Task: estimate the r²SCAN result for CdIn2 (I4/mmm).
Answer: imaginary part of the interband dielectric function averaged over 800–2500 nm 42.4, average C_abs/V of a small sphere in water (λ = 700–1350 nm) 1.0 μm² per μm³ and average C_abs/V of a small sphere in water (λ = 400–700 nm) 3.5 μm² per μm³

Task: estimate the PBEsol result for HfZrTiN3 (I4mm).
Answer: phonon-limited in-plane resistivity ρ_ab at room temperature 20.09 μΩ·cm, phonon-limited resistivity along the c axis at room temperature 41.04 μΩ·cm, electron-phonon interaction constant lambda 0.845 and average distance an electron travels between collisions at room temperature 3.820 nm